First-principles data

Crystal	Symmetry	System	Theory	Result
orthorhombic CaSnN2	Pca21	-	a photodiode's simulation (drift-diffusion, with HSE06's gap and AMSET on r²SCAN's bands)	photodiode cut-off frequency 7.31 GHz; bandwidth-efficiency product (BEP) 7.31 GHz; J_sat 440.9 A/cm²; photodiode quantum efficiency (QE) at 355 nm 100 %
rhombohedral MgInGaTe2Se2	R3m	wavelength: 430, thickness: 400, diameter: 20, bias: 0.8, gap: G0W0, bands: semilocal	a photodiode's simulation (drift-diffusion, with G0W0's gap and AMSET on r²SCAN's bands)	photodiode cut-off frequency 32.77 GHz; photodiode quantum efficiency (QE) at 430 nm 94 %; bandwidth-efficiency product (BEP) 30.83 GHz; J_sat 6504.1 A/cm²